DFT results

* Zn3AsI3 [Pm, No. 6]: r2SCAN+rVV10 unit cell volume (7 atoms) 212.5 Å³